Calculated properties

triclinic MnNpO4(OH)2 (P-1); r2SCAN; effective density of states in the valence band at 300 K: 2.1e+19 cm⁻³; energy separation to the next valence band of the same spin: 1.02 eV; splitting between the highest spin-up and highest spin-down valence states: 1.36 eV
monoclinic K2Ce2MnSe6 (C2/m); r2SCAN+rVV10; effective density of states in the valence band at 300 K: 7.6e+20 cm⁻³; energy separation to the next valence band of the same spin: 0.08 eV; splitting between the highest spin-up and highest spin-down valence states: 0.66 eV
monoclinic Sr2Cu2Cl7 (C2/m); r2SCAN+rVV10; effective density of states in the valence band at 300 K: 9.6e+19 cm⁻³; energy separation to the next valence band of the same spin: 0.07 eV; splitting between the highest spin-up and highest spin-down valence states: 0.22 eV
monoclinic FeF6 (C2/c); r2SCAN+U+rVV10; effective density of states in the valence band at 300 K: 2.5e+21 cm⁻³; energy separation to the next valence band of the same spin: 0.00 eV; splitting between the highest spin-up and highest spin-down valence states: 0.01 eV
monoclinic Cu2(SeO3)2·H2O (P2_1/c); r2SCAN; effective density of states in the valence band at 300 K: 2.5e+20 cm⁻³; energy separation to the next valence band of the same spin: 0.01 eV; splitting between the highest spin-up and highest spin-down valence states: 0.31 eV
rhombohedral UOICl (R3m); r2SCAN+rVV10; effective density of states in the valence band at 300 K: 1.5e+20 cm⁻³; energy separation to the next valence band of the same spin: 0.03 eV; splitting between the highest spin-up and highest spin-down valence states: 0.47 eV
monoclinic Sr8V6O19 (C2); r2SCAN+U; effective density of states in the valence band at 300 K: 6.4e+19 cm⁻³; energy separation to the next valence band of the same spin: 0.26 eV; splitting between the highest spin-up and highest spin-down valence states: 0.29 eV
tetragonal Ag2TcF6 (P4_2/mnm); r2SCAN; effective density of states in the valence band at 300 K: 4.2e+20 cm⁻³; energy separation to the next valence band of the same spin: 0.00 eV; splitting between the highest spin-up and highest spin-down valence states: 0.32 eV
tetragonal Li2TcO4 (I-42d); r2SCAN; effective density of states in the valence band at 300 K: 2.9e+20 cm⁻³; energy separation to the next valence band of the same spin: 0.00 eV; splitting between the highest spin-up and highest spin-down valence states: 2.75 eV
CsInUBr6 (P-31c); r2SCAN+U; effective density of states in the valence band at 300 K: 1.4e+20 cm⁻³; energy separation to the next valence band of the same spin: 0.00 eV; splitting between the highest spin-up and highest spin-down valence states: 0.20 eV
rhombohedral K3Sc3USe8 (R-3m); r2SCAN+rVV10; effective density of states in the valence band at 300 K: 2.7e+19 cm⁻³; energy separation to the next valence band of the same spin: 0.42 eV; splitting between the highest spin-up and highest spin-down valence states: 1.08 eV
trigonal CsErVBr6 (P312); r2SCAN+U+rVV10; effective density of states in the valence band at 300 K: 1.2e+21 cm⁻³; energy separation to the next valence band of the same spin: 0.00 eV; splitting between the highest spin-up and highest spin-down valence states: 1.62 eV
tetragonal EuSiN2 (I-42d); r2SCAN; effective density of states in the valence band at 300 K: 6.8e+20 cm⁻³; energy separation to the next valence band of the same spin: 0.00 eV; splitting between the highest spin-up and highest spin-down valence states: 2.25 eV
triclinic SrMn2(PO4)2 (P-1); r2SCAN+U; effective density of states in the valence band at 300 K: 6.9e+20 cm⁻³; energy separation to the next valence band of the same spin: 0.00 eV; splitting between the highest spin-up and highest spin-down valence states: 0.07 eV
monoclinic Rb3LaU2Se6 (C2/m); r2SCAN+rVV10; effective density of states in the valence band at 300 K: 3.3e+20 cm⁻³; energy separation to the next valence band of the same spin: 0.00 eV; splitting between the highest spin-up and highest spin-down valence states: 2.24 eV
monoclinic RaWF6 (C2/m); r2SCAN+U; effective density of states in the valence band at 300 K: 2.9e+21 cm⁻³; energy separation to the next valence band of the same spin: 0.00 eV